DFT results

Task: estimate the r2SCAN+rVV10 result for Li4Hf3S8 (#166).
Answer: unit cell volume (hexagonal axes) 828.5 Å³ and number of atoms in the cell 45

Q: What does r2SCAN+rVV10 give for Sr4PaN4 (#12)?
A: The unit cell volume (Z = 2) is 367.6 Å³.

Q: What does PET-OMAD-S+D3(BJ) (machine-learned potential) give for Ag2GaAlSe4 (#121)?
A: The unit cell volume is 374.2 Å³, the number of formula units Z is 2 and the volume per atom is 23.39 Å³.

Q: What does MACE-MPA-0 (machine-learned potential) give for AgCuO2 (P21/c)?
A: The unit cell volume (Z = 2) is 98.97 Å³.

Task: estimate the PET-OMAD-S (machine-learned potential) result for In3AlN2Sb2 (Pmm2).
Answer: unit cell volume 174.7 Å³ and number of atoms in the cell 8

Q: What does r2SCANh give for Ac2Mg3P4 (P-6m2)?
A: The unit cell volume is 235.1 Å³ and the number of atoms in the cell is 9.

Task: estimate the HSE06+D3 result for rock-salt AgI.
Answer: unit cell volume (Z = 4) 215.9 Å³ and volume per atom 26.99 Å³

Task: estimate the DFT (PBEsol) result for B2 AgSc (#221).
Answer: unit cell volume 38.71 Å³ and number of atoms in the cell 2